DFT results

| Compound | Symmetry | Theory | Result |
|---|---|---|---|
| Zr4MoN5 | R-3m, no. 166 | PBEsol | cell volume V (hexagonal axes) 341.6 Å³; number of atoms in the cell 30 |
| LiSc2O3 | Cmcm | r2SCAN | cell volume V 245.3 Å³; number of formula units Z 4 |
| In2Al2PAs3 | Cmm2, no. 35 | PBEsol | unit cell volume 395.0 Å³; number of atoms in the cell 16 |
| CoBO3 | R-3c, no. 167 | r2SCAN | cell volume (hexagonal axes, Z = 6) 234.0 Å³ |
| ZnZrNb2O8 | P2, no. 3 | r2SCAN+rVV10 | unit cell volume 138.5 Å³; number of atoms in the cell 12 |
| Rb2TeSeS4 | P1, no. 1 | MACE-MPA-0 (machine-learned potential) | cell volume V 271.9 Å³; number of atoms in the cell 8 |
| Zr3VMoC5 | Cm | PET-OMat-S (machine-learned potential) | unit cell volume (20 atoms) 232.8 Å³; volume per atom 11.64 Å³ |
| Sr2CeI6 | C2/m, no. 12 | r2SCAN+rVV10 | cell volume V (Z = 2) 792.4 Å³ |